r²SCAN+rVV10 run on C12H12Br2N8 [C2/c, monoclinic] finished: conduction-band effective mass = 8.80 m_e
r2SCAN meta-GGA run on CuInZrS3 (copper indium zirconium sulfide) [P2_1/m, monoclinic] finished: conduction-band effective mass = 0.85 m_e
r²SCAN+rVV10 run on BiSb3Te6 [Cm] finished: conduction-band effective mass = 0.18 m_e
DFT-LDA run on C10H8BrSb3O2 [P2_1/m, monoclinic] (remark: doubtful) finished: conduction-band effective mass = 1.81 m_e
TASK run on BeMnTe2 (beryllium manganese telluride) [I-42d, tetragonal] finished: conduction-band effective mass = 0.81 m_e
rev-vdW-DF2 run on Li2ZrI6 (lithium zirconium iodide) [R-3, rhombohedral] (remark: doubtful) finished: conduction-band effective mass = 1.52 m_e
r²SCAN+rVV10 run on C12H10Cl2N2S2 [P21/c] finished: conduction-band effective mass = 3.20 m_e
r2SCAN meta-GGA run on RbK2AsO4 [I-42m] finished: conduction-band effective mass = 0.46 m_e